First-principles data

HfNb3Mn8 (Cm)
functional: r2SCAN meta-GGA
states at the Fermi level per eV per atom of its element (Hf 5d): 0.67
states at the Fermi level per eV per atom of its element (Nb 4d): 1.09
states at the Fermi level per eV per atom of its element (Mn 3d): 0.51

Ga3AlN4 (P-43m), +0.8% biaxial strain in the (001) plane
functional: r2SCAN meta-GGA
remark: without LO-TO splitting
top optical phonon: 706 cm-1

Cs$_2$Pb$_2$Se$_3$ (I2$_1$3)
functional: r²SCAN+rVV10
volume: 45.4 Å³/atom

Ba$_3$V$_2$S$_8$ (R$\bar{3}$m)
functional: r²SCAN with spin–orbit coupling
undoped Seebeck coefficient (a, 900 K): 634 μV/K
undoped Seebeck coefficient (c, 900 K): 291 μV/K

Na$_2$ReO$_3$ (P6$_3$/mcm)
functional: r2SCAN meta-GGA
hole mass (in the ab plane): 2.8 m_e
hole mass (along c): 7.7 m_e

Na$_2$PdF$_6$ (P$\bar{3}$m1), at a pressure of 5 GPa
functional: HSE06 hybrid DFT
calculated band gap: 3.94 eV

C$_{18}$H$_{18}$ClFeN (P$\bar{1}$), neutral Cl monovacancy, Cl-rich chemical potentials
functional: r²SCAN+rVV10
defect formation energy: 3.13 eV

PbMgI4 (C2/m)
functional: r²SCAN+rVV10
energy above hull: 20 meV/atom
cohesive energy: 2.75 eV/atom
density: 5.28 g/cm³
formation energy with spin-orbit coupling: -0.904 eV/atom

NiZnSi (P4/nmm)
functional: r2SCAN meta-GGA
field gradient Vzz (Ni): 0.30 ×10²¹ V/m²
field gradient's asymmetry (Ni): 0.00
quadrupole coupling size (Ni): 1.19 MHz
highest NQR line (Ni): 0.595 MHz
field gradient Vzz (Zn): -4.62 ×10²¹ V/m²
field gradient's asymmetry (Zn): 0.00

NiSnO3 (R-3), start: HSE06
functional: spin-polarised G₀W₀@HSE06
margin from the conduction edge up to the lowest empty d level by G0W0 from HSE06: 2.30 eV

ZrSSe (P3m1), under biaxial strain of +3% in the (0001) plane, other dimensions fixed
functional: HSE12s
calculated smallest direct gap: 2.037 eV

ZnGeO$_3$ (C2/c), calculated at 300 K
functional: r2SCAN meta-GGA
cubic forces at classical thermal displacements percent of harmonic: 15
four phonon percent of heat carrying phonons scattering: 11
tunnelling percent of conductivity: 11

Ca$_4$Ag$_3$Ge (R$\bar{3}$m)
functional: r2SCAN meta-GGA
remark: metallic, and in good metals electrons carry most of the heat
bulk over shear modulus: 1.78
longitudinal sound speed: 4.02 km/s
transverse sound speed: 2.28 km/s
mean sound speed: 2.53 km/s
Debye temperature: 259 K
minimum lattice thermal conductivity: 0.56 W/(m K)

MgMoSn$_4$ (I4/mcm)
functional: r2SCAN meta-GGA
shear modulus: 39.3 GPa
Young's modulus: 99.8 GPa
Poisson ratio: 0.27
density: 7.20 g/cm³
hydrostatic bulk modulus: 72.8 GPa
universal anisotropy index: 1.2

In4Ga3AlAs8 (P-4m2)
functional: r2SCAN meta-GGA
volume: 25.5 Å³/atom

BaBiAsO$_6$ (P312)
functional: r2SCAN meta-GGA
mean on site force constant (Ba): 84 N/m
mean on site force constant (Bi): 500 N/m
mean on site force constant (As): 489 N/m
mean on site force constant (O): 211 N/m